r2SCAN run on Al4MoMg (F-43m) finished: conventional cell volume = 379.4 Å³, number of atoms in the cell = 24, volume per atom = 15.81 Å³